First-principles data

Task: estimate the r²SCAN+rVV10 result for C16H12I2 (R-3m).
Answer: E_hull 524 meV per atom, cohesive energy 4.75 eV per atom, calculated density 2.28 g/cm³ and heat of formation with spin-orbit effects included 0.396 eV per atom

Q: What does r²SCAN give for AgZnGaS3 (Cm)?
A: The E_hull is 22 meV per atom, the cohesive energy is 3.40 eV per atom and the calculated density is 4.50 g/cm³.

Task: estimate the r²SCAN+rVV10 result for TlUH2F8 (P-1).
Answer: E_hull 19 meV per atom, cohesive energy 4.47 eV per atom, calculated density 5.57 g/cm³ and heat of formation with spin-orbit effects included -2.793 eV per atom

Q: What does r²SCAN give for BaMgAsH (P3m1)?
A: The E_hull is 0.0 meV per atom, the cohesive energy is 3.23 eV per atom and the calculated density is 4.38 g/cm³.